formula	space group	functional	Frohlich parameter (hole)	Fröhlich α for electrons
ordered Cd0.75Zn0.25Te	P-43m	r²SCAN	0.69	0.29